rhombohedral Ga2TeSe in R3m | vdW-DF3-opt2 | magnetic moment: 0.00 μB per formula unit
trigonal CsSc3Te4 in P-3m1 | r²SCAN+rVV10 | total spin moment: 0.00 μB/formula unit
K6CdAs2Se in R-3m | r²SCAN+rVV10 | magnetic moment: 0.00 μB/formula unit
monoclinic HfTi4N5 in C2/m | r²SCAN | net magnetic moment: 0.00 μB per formula unit
trigonal InSn2Te3 in P-3m1 | r²SCAN+rVV10 | total magnetic moment: 0.00 μB per formula unit
GeSbTe3 in C2/m | HSE06+D3 | net moment: 0.00 μB/formula unit
orthorhombic TaCoIr in Imma | vdW-DF-cx (remark: doubtful: the smearing may have much effect on the result) | net magnetic moment: 0.09 μB per formula unit
cubic BPO4 in P-43n | r²SCAN+rVV10 | magnetic moment: 0.00 μB/formula unit
monoclinic Mo8ReS15 in Cm | r²SCAN+rVV10 | net magnetisation: 0.00 μB per formula unit
cubic HfRhPb in F-43m | r²SCAN | total magnetic moment: 0.00 μB/formula unit
monoclinic PdGaS3 in C2/m | r²SCAN+rVV10 | magnetic moment: 0.00 μB per formula unit
orthorhombic Ca8MnGe2O14 in Imm2 | r²SCAN (remark: another spin order may be lower) | net magnetisation: 3.0 μB per formula unit
Ni3Sb in Pmmn | r²SCAN | net magnetic moment: 0.00 μB/formula unit
monoclinic Fe2Pt8Al in C2/m | r²SCAN | net magnetic moment: 8.5 μB per formula unit
triclinic NbAuSn2 in P-1 | r²SCAN | total magnetic moment per formula unit: 0.00 μB
chalcopyrite InAlAs2 in I-42d | r²SCAN+rVV10 | net magnetic moment: 0.00 μB/formula unit
tetragonal Sr2CuNiO3Se in P4/nmm | PBEsol (remark: another spin order may be lower) | net magnetisation: 1.13 μB per formula unit
monoclinic Ni2AgAu in P2/m | PBEsol (remark: another spin order may be lower) | total magnetic moment per formula unit: 0.72 μB
tetragonal Mg30FeSnO32 in P4/mmm | r²SCAN+U | net moment: 0.00 μB/formula unit
orthorhombic Ti3OsIr in Cmcm | r²SCAN | net magnetisation: 0.00 μB per formula unit
spinel Ag2MoO4 | r²SCAN | total magnetic moment: 0.00 μB per formula unit
trigonal CoNiAl in P3m1 | HSE06 (remark: doubtful: the cell isn't fully relaxed; another spin order may be lower) | net moment per formula unit: 2.62 μB
hexagonal CeCo3B2 in P6/mmm | BLYP | magnetic moment: 0.00 μB/formula unit
cubic Sr7LaFe8O24 in Pm-3m | r²SCAN+U | total magnetic moment: 33.00 μB per formula unit
tetragonal Fe4Co in I4/m | revTPSS | total magnetic moment: 11.70 μB/formula unit
ZrNb2Fe5 in R3m | r²SCAN | net magnetisation: 10.01 μB per formula unit
triclinic Ni7Pt4 in P-1 | r²SCAN | total spin moment: 7.11 μB per formula unit
tetragonal Hg2CdZnS4 in I-4 | HSE06+D3 | net magnetisation: 0.00 μB per formula unit
monoclinic KLiMnO2 in C2/m | r²SCAN | total spin moment: 0.00 μB per formula unit
trigonal NiOs9Cu6Zn2H2 in P3m1 | r²SCAN | magnetic moment per formula unit: 0.00 μB
orthorhombic TlFeBr3 in Pnma | HISS (remark: other calculations of this phase find no net moment) | total magnetic moment: 4.0 μB per formula unit
tetragonal Sc2IrCoO6 in P4mm | rev-vdW-DF2 | total spin moment: 0.43 μB per formula unit